Calculated properties

Crystal & Space group & Method & Ideal shear strength on the (001) plane along the a axis [GPa] & Shear strain γ at the maximum of the stress–strain curve [%] \\
\hline
rhombohedral SnMnO$_3$ & R3c, #161 & r2SCAN+U & 12.17 & 18 \\